DFT results

With HSE12s, we obtain for AuGa in #187 a calculated VBM–CBM gap of 0.00 eV. Measurements on AuGa (B31, Pnma) find a band gap of 0 eV (a metal, no gap). With hybrid DFT (HSE06), we obtain for Hf3Pt2Si3 in #63 a calculated VBM–CBM gap of 0.00 eV. Calculations on Co2PaOsO8 in Cmmm with hybrid DFT (HSE06) yield a calculated VBM–CBM gap of 1.11 eV. Calculations on Tl3Nd2TbTe6 in #12 with hybrid DFT (HSE06) (remark: 4f levels left out) yield a calculated VBM–CBM gap of 0.93 eV. With hybrid DFT (HSE06), we obtain for AgZnF3 in Pm-3m a calculated VBM–CBM gap of 3.82 eV. Calculations on CaB2S4 in #66 with DFT-LDA yield a calculated VBM–CBM gap of 2.10 eV. With hybrid DFT (HSE06), we obtain for CaYNiS3 in #63 a calculated VBM–CBM gap of 1.36 eV. Calculations on HfVAl6 in #123 with PBEsol+DMFT yield a calculated VBM–CBM gap of 0.00 eV.